First-principles data

Sr2Au6GaSi (strontium gold gallium silicide) (R-3m); r²SCAN; V/N 22.8 A^3/atom
YbCr2Si2 (ytterbium chromium silicide) (I4/mmm), lutetium replacing ytterbium (Lu_Yb), 1 in 5; GGA-PBEsol (remark: doubtful); DOS near EF (about ±0.4 eV) 2.016 states/eV per atom; DOS spin polarization near EF 10.38 %; net spin magnetic moment per cell 2.567 μB